| formula | space group | case | functional | remark | result | measured |
|---|---|---|---|---|---|---|
| fcc Cu (100) contact on cubic SrN<sub>2</sub>O<sub>6</sub> (100) | - | - | r2SCAN+rVV10 with HSE06 band edges | this method failed a lab check: a barrier's change between two metals on one substrate | electron injection barrier 0.744 eV; hole injection barrier 5.04 eV | - |
| monoclinic NaLaCoWO<sub>6</sub> | P2<sub>1</sub>, No. 4 | - | r2SCAN+U | - | density of states effective mass for electrons 6.6 m0; N<sub>c</sub> at 300 K 4.3e+20 cm⁻³; energy of the next same-spin conduction band above the lowest conduction band 0.04 eV; m<sub>h</sub>* 6.7 m0; m*<sub>DOS</sub>,h 5.8 m0; N<sub>V</sub> (300 K) 3.5e+20 cm⁻³ | - |
| orthorhombic NaCu<sub>2</sub>SnF<sub>8</sub> | Cmmm, No. 65 | - | r2SCAN+U | - | F 2p electron count per atom (filled states) 5.7; fluorine 2p band centre (filled states only, Fermi level at zero) -5.92 eV | - |
| monoclinic Rb<sub>2</sub>CdU<sub>2</sub>Te<sub>6</sub> | C2/m, No. 12 | - | r2SCAN+rVV10 | - | average electron effective mass 2.30 m0 | - |
| RbNaMnCl6 | P312 | - | r2SCAN+U+rVV10 | - | magnetic moment on the manganese atom 3.15 μ_B; magnetic moment on the chlorine atom -0.05 μ_B | - |
| PrZn11 | I41/amd | - | r²SCAN | - | unscreened free-carrier plasma energy ħω_p 3.88 eV; minimum unscreened plasma energy over polarizations 3.69 eV; lowest plasmon excitation energy 12.36 eV; solar-weighted absorptance of an optically thick sample 34 %; visible transmittance T<sub>vis</sub> at a film thickness of 10 nm 8 %; hyperbolic window width 0.00 eV | - |
| NaGd2CuS4 | Cmcm | - | HSE06 | - | calculated energy gap 1.89 eV | - |
| rhombohedral ZnSc<sub>2</sub>GeO<sub>6</sub> | R3, No. 146 | calculated at 300 K | r²SCAN | - | frequency ω at which the normalized cumulative κ<sub>L</sub> reaches 50% 64 cm-1; frequency ω at which the normalized cumulative κ<sub>L</sub> reaches 90% 201 cm-1 | - |
| wurtzite GaN | P6<sub>3</sub>mc, No. 186 | Mg<sub>Ga</sub>-Sn<sub>Ga</sub> pair | HSE06 | - | binding energy E<sub>b</sub> ((Mg<sub>Ga</sub>-Sn<sub>Ga</sub>)<sup>0</sup> formed from Mg<sub>Ga</sub><sup>-</sup> + Sn<sub>Ga</sub><sup>+</sup>, positive = bound) 0.48 eV | - |
| Sc2TiB4N | R-3m | - | a learned potential, quasi-harmonic to first order, on a structure that the potential relaxed and DFT didn't | - | axial thermal expansivity (1/c)(dc/dT) at 300 K from an ML potential 7.6 ×10⁻⁶ K⁻¹ | - |
| orthorhombic LiTlO | Pmmn, No. 59 | - | r2SCAN+rVV10 | - | calculated minimum direct band gap with spin-orbit coupling 1.13 eV | - |
| BaO4 | C2/c | - | PBEsol | - | calculated energy gap 0.00 eV | - |
| orthorhombic Mg<sub>10</sub>Si<sub>3</sub>O<sub>14</sub>(OH)<sub>4</sub> | Pnn2, No. 34 | - | r2SCAN0 | - | ΔE<sub>f</sub> -2.75 eV atom⁻¹ | Mg10Si3O14(OH)4 (superhydrous B, Pnnm): formation enthalpy = -9328 kJ/mol (298 K, drop-solution calorimetry) |
| rhombohedral Zr<sub>2</sub>MoAl<sub>3</sub> | R-3m, No. 166 | - | r²SCAN | - | unsigned quadrupole coupling constant (QCC) of Mo 3.23 MHz; highest nuclear quadrupole resonance frequency of molybdenum 0.970 MHz; electric field gradient (EFG) V<sub>zz</sub> at aluminum nuclei -3.12 ×10²¹ V/m²; (V<sub>xx</sub> − V<sub>yy</sub>)/V<sub>zz</sub> at the Al site 0.01; unsigned quadrupole coupling constant (QCC) of Al 11.1 MHz; highest nuclear quadrupole resonance frequency of aluminum 3.32 MHz | - |
| monoclinic PON | Cc, No. 9 | - | r²SCAN | - | elastic stiffness constant C<sub>11</sub> 104 GPa; elastic stiffness constant C<sub>12</sub> 2.8 GPa; elastic stiffness constant C<sub>13</sub> 45.5 GPa; elastic stiffness constant C<sub>22</sub> 111 GPa; elastic stiffness constant C<sub>23</sub> 47.2 GPa; elastic stiffness constant C<sub>33</sub> 152 GPa | - |
| MgCu4P2 | R-3m | - | r²SCAN | - | square root of the Fermi-surface average of v_F² 5.96 10⁵ m/s; Drude plasma frequency for E ∥ a 3.18 eV; plasma frequency along the b axis 3.18 eV; c-axis plasma frequency 2.99 eV | - |
| monoclinic La<sub>4</sub>NiAl | P2<sub>1</sub>/m, No. 11 | - | r²SCAN | - | density of states at the Fermi level 0.95 per eV per atom | - |
| rhombohedral Mo<sub>4</sub>Ru | R-3m, No. 166 | - | r²SCAN | - | square root of the Fermi-surface average of v_F² 4.85 10⁵ m/s; Drude plasma frequency for E ∥ a 6.33 eV; plasma frequency along the b axis 6.33 eV; c-axis plasma frequency 6.63 eV | - |
| Mg5B6O2 | R-3m | - | r²SCAN | - | mean atomic volume 9.5 Å3/atom | - |
| amorphous Ge<sub>27</sub>Si<sub>14</sub>Sb<sub>11</sub>Se<sub>48</sub> (at.%) | - | - | r2SCAN+D3 | a learned potential made the glass | form. energy -0.156 eV atom⁻¹ | - |
| monoclinic Ag<sub>2</sub>AuF<sub>3</sub> | C2/m, No. 12 | - | r²SCAN | - | average Bader volume of Ag 15.8 Å³; average Bader volume of Au 22.2 Å³; average Bader volume of F 12.7 Å³ | - |
| cubic InAs | F-43m, No. 216 | Ni<sub>In</sub> center | r2SCAN+rVV10, against HSE06's band edges | - | acceptor level above the VBM 0.30 eV; trap depth of the deepest defect level, relative to the nearest band edge 0.13 eV | - |
| La2PdGa12 | P4/nbm | - | r²SCAN | - | absorption cross section per unit volume of a small sphere in water from 400 to 700 nm 10 μm²/μm³; absorption cross section per unit volume of a small sphere in water from 700 to 1350 nm 3.9 μm²/μm³ | - |
| monoclinic Na<sub>4</sub>Cu<sub>2</sub>NiF<sub>10</sub> | P2<sub>1</sub>, No. 4 | - | HSE06 | - | calculated energy gap 3.80 eV | - |